At the PET-OMat-S (machine-learned potential) level, H3KMn (space group Pm-3m, #221) shows a shear modulus (Hill average) of 32.10 GPa, a Young's modulus (Hill average) of 73.10 GPa, an elastic constant C11 of 61.63 GPa, an elastic constant C12 of 19.78 GPa, an elastic constant C44 of 42.76 GPa and a Poisson's ratio (Hill average) of 0.139.
According to r2SCAN meta-GGA, Ir4Ni (space group I4/mmm, #139) has a bulk modulus of 344 GPa.